According to r2SCAN+rVV10, ZrMnSe$_{4}$ (C2/m) has a Mn a-axis RMS displacement at 298 K of 0.109 Å, a √⟨u_b²⟩ of Mn at 298 K of 0.090 Å, a root-mean-square displacement of manganese along the c axis at 298 K of 0.091 Å, a Zr a-axis RMS displacement at 298 K of 0.122 Å, a √⟨u_b²⟩ of Zr at 298 K of 0.089 Å and a root-mean-square displacement of zirconium along the c axis at 298 K of 0.137 Å.

According to r2SCAN, YCuS2 (P3m1) has a root-mean-square displacement of yttrium along the c axis at 298 K of 0.094 Å, a u$_{rms}$ of Y perpendicular to c at 298 K of 0.079 Å, a root-mean-square displacement of copper along the c axis at 298 K of 0.096 Å, a u$_{rms}$ of Cu perpendicular to c at 298 K of 0.130 Å, a root-mean-square displacement of sulfur along the c axis at 298 K of 0.082 Å and a u$_{rms}$ of S perpendicular to c at 298 K of 0.086 Å.

At the r2SCAN level, Y$_{2}$Te$_{4}$O$_{11}$ (C2/c) shows an Y a-axis RMS displacement at 298 K of 0.072 Å, a √⟨u_b²⟩ of Y at 298 K of 0.076 Å, a root-mean-square displacement of yttrium along the c axis at 298 K of 0.084 Å, a Te a-axis RMS displacement at 298 K of 0.081 Å, a √⟨u_b²⟩ of Te at 298 K of 0.082 Å and a root-mean-square displacement of tellurium along the c axis at 298 K of 0.080 Å.

At the r2SCAN level, WCuBa$_{2}$O$_{6}$ (I4/mmm) shows a root-mean-square displacement of barium along the c axis at 298 K of 0.089 Å, a u$_{rms}$ of Ba perpendicular to c at 298 K of 0.076 Å, a root-mean-square displacement of copper along the c axis at 298 K of 0.097 Å, a u$_{rms}$ of Cu perpendicular to c at 298 K of 0.062 Å, a root-mean-square displacement of tungsten along the c axis at 298 K of 0.061 Å and a u$_{rms}$ of W perpendicular to c at 298 K of 0.057 Å.

At the r2SCAN+U level, Ba2Ni2ClF7 (P21/m) shows a Cl a-axis RMS displacement at 298 K of 0.116 Å, a √⟨u_b²⟩ of Cl at 298 K of 0.105 Å, a root-mean-square displacement of chlorine along the c axis at 298 K of 0.095 Å, a F a-axis RMS displacement at 298 K of 0.121 Å, a √⟨u_b²⟩ of F at 298 K of 0.116 Å and a root-mean-square displacement of fluorine along the c axis at 298 K of 0.109 Å.

According to r2SCAN, calcite-type zinc(II) carbonate has a root-mean-square displacement of zinc along the c axis at 298 K of 0.084 Å, a u$_{rms}$ of Zn perpendicular to c at 298 K of 0.078 Å, a root-mean-square displacement of carbon along the c axis at 298 K of 0.076 Å, a u$_{rms}$ of C perpendicular to c at 298 K of 0.068 Å, a root-mean-square displacement of oxygen along the c axis at 298 K of 0.095 Å and a u$_{rms}$ of O perpendicular to c at 298 K of 0.075 Å.

According to r2SCAN+U, Ni$_{2}$Ca$_{3}$O$_{7}$ (Cmc2$_{1}$) has a Ca a-axis RMS displacement at 298 K of 0.073 Å, a √⟨u_b²⟩ of Ca at 298 K of 0.089 Å, a root-mean-square displacement of calcium along the c axis at 298 K of 0.089 Å, a Ni a-axis RMS displacement at 298 K of 0.059 Å, a √⟨u_b²⟩ of Ni at 298 K of 0.061 Å and a root-mean-square displacement of nickel along the c axis at 298 K of 0.059 Å.

At the r2SCAN level, PbCs (I4$_{1}$/acd) shows a root-mean-square displacement of cesium along the c axis at 298 K of 0.204 Å, a u$_{rms}$ of Cs perpendicular to c at 298 K of 0.200 Å, a root-mean-square displacement of lead along the c axis at 298 K of 0.175 Å and a u$_{rms}$ of Pb perpendicular to c at 298 K of 0.176 Å.

According to r2SCAN+rVV10, Bi$_{2}$MgCaBa (Cmc2$_{1}$) has a Ba a-axis RMS displacement at 298 K of 0.113 Å, a √⟨u_b²⟩ of Ba at 298 K of 0.106 Å, a root-mean-square displacement of barium along the c axis at 298 K of 0.138 Å, a Ca a-axis RMS displacement at 298 K of 0.111 Å, a √⟨u_b²⟩ of Ca at 298 K of 0.127 Å and a root-mean-square displacement of calcium along the c axis at 298 K of 0.104 Å.

At the r2SCAN level, caesium difluorophosphate (Pnma) shows an O a-axis RMS displacement at 298 K of 0.236 Å, a √⟨u_b²⟩ of O at 298 K of 0.160 Å, a root-mean-square displacement of oxygen along the c axis at 298 K of 0.223 Å, a F a-axis RMS displacement at 298 K of 0.270 Å, a √⟨u_b²⟩ of F at 298 K of 0.281 Å and a root-mean-square displacement of fluorine along the c axis at 298 K of 0.259 Å.

According to r2SCAN, calcium metagermanate (C2/c) has a Ca a-axis RMS displacement at 298 K of 0.095 Å, a √⟨u_b²⟩ of Ca at 298 K of 0.087 Å, a root-mean-square displacement of calcium along the c axis at 298 K of 0.083 Å, a Ge a-axis RMS displacement at 298 K of 0.068 Å, a √⟨u_b²⟩ of Ge at 298 K of 0.079 Å and a root-mean-square displacement of germanium along the c axis at 298 K of 0.071 Å.

According to r2SCAN, AlGaZnSe$_{4}$ (I-4) has a root-mean-square displacement of zinc along the c axis at 298 K of 0.116 Å, a u$_{rms}$ of Zn perpendicular to c at 298 K of 0.110 Å, a root-mean-square displacement of gallium along the c axis at 298 K of 0.100 Å, a u$_{rms}$ of Ga perpendicular to c at 298 K of 0.097 Å, a root-mean-square displacement of aluminum along the c axis at 298 K of 0.092 Å and a u$_{rms}$ of Al perpendicular to c at 298 K of 0.103 Å.